First-principles data

Ca2Ru3CuGe4 [P-4m2, #115] was studied in r2SCAN, where its conventional cell volume (Z = 1) equals 178.9 Å³.
NiPt3B [C2/m, #12] was studied in r2SCAN, where its conventional cell volume equals 259.2 Å³ and its number of atoms in the cell equals 20.
Within MS-B86bl, CdSe [Fm-3m] is found to have a conventional cell volume of 186.6 Å³ and a number of atoms in the cell of 8.
C11b NbSi2 [I4/mmm, #139] was studied in r2SCAN, where its conventional cell volume (Z = 2) equals 87.91 Å³.
Within r²SCANh, BaSrZn4P4 [P-3m1, #164] is found to have a conventional cell volume (10 atoms) of 212.8 Å³.
Within r²SCAN+rVV10, LiIrIn2 [Fm-3m, #225] is found to have a conventional cell volume (16 atoms) of 268.8 Å³.
Within r2SCAN, Pd12Te5 [I4/m, #87] is found to have a conventional cell volume of 612.7 Å³ and a number of formula units Z of 2.
hcp Sc [P63/mmc] was studied in PBE, where its conventional cell volume (2 atoms) equals 49.45 Å³.
Cu7Pb [I4/mmm, #139] was studied in MACE-MPA-0 (machine-learned potential), where its conventional cell volume (16 atoms) equals 219.3 Å³.
Within vdW-DF2, SrLa2Te2F4 [I4/mmm] is found to have a conventional cell volume of 412.0 Å³, a number of atoms in the cell of 18 and a volume per atom of 22.89 Å³.
Pt11SiS24 [R-3, #148] was studied in rev-vdW-DF2, where its conventional cell volume (hexagonal axes) equals 1997 Å³ and its number of atoms in the cell equals 108.
Within r²SCAN+U, Cs5RbZnFeO5 [Cm, #8] is found to have a conventional cell volume (26 atoms) of 657.5 Å³.
Ni5B2 [C2/c, #15] was studied in r2SCAN, where its conventional cell volume equals 253.4 Å³ and its number of formula units Z equals 4.
Cd4Te3Se [P-43m, #215] was studied in r2SCAN, where its conventional cell volume equals 268.8 Å³, its number of formula units Z equals 1 and its volume per atom equals 33.59 Å³.
Re3B [Cmcm] was studied in r2SCAN, where its conventional cell volume equals 197.0 Å³ and its number of formula units Z equals 4.
V12Ga3Sb [Pmmm, #47] was studied in r2SCAN, where its conventional cell volume equals 224.2 Å³ and its number of formula units Z equals 1.
YSc2N3 [P4/mmm, #123] was studied in PBEsol, where its conventional cell volume (Z = 2) equals 147.1 Å³.
Within HSE06, La3Zn3Ge2SbO14 [P321] is found to have a conventional cell volume (Z = 1) of 315.8 Å³.
Ti10Sn7 [P-31m] was studied in r2SCAN, where its conventional cell volume equals 325.5 Å³, its number of atoms in the cell equals 17 and its volume per atom equals 19.15 Å³.
BaIr2B2 [I4/mmm, #139] was studied in r²SCAN+rVV10, where its conventional cell volume (10 atoms) equals 175.3 Å³.
theta-Al2O3 was studied in MACE-MPA-0 (machine-learned potential), where its conventional cell volume equals 193.1 Å³ and its number of formula units Z equals 4.
Within r2SCAN, Pb2SnSTe2 [P3m1, #156] is found to have a conventional cell volume (6 atoms) of 188.0 Å³ and a volume per atom of 31.33 Å³.
Cs2RbCuWTeS4 [P21/m, #11] was studied in r²SCAN+rVV10, where its conventional cell volume (20 atoms) equals 688.0 Å³.
Within r2SCAN, Hf2TlS [P-6m2] is found to have a conventional cell volume of 80.00 Å³ and a number of atoms in the cell of 4.